Simulation summary

r2SCAN with spin–orbit coupling run on orthorhombic ordered ZnTe0.8S0.2 (No. 44), conduction electrons finished: maximum S²σ/τ at room temperature for abs(S) ≥ 100 μV/K = 1.5 ×10¹⁰ W/(m K² s), maximum S²σ/τ at 600 K for abs(S) ≥ 100 μV/K = 4.0 ×10¹⁰ W/(m K² s)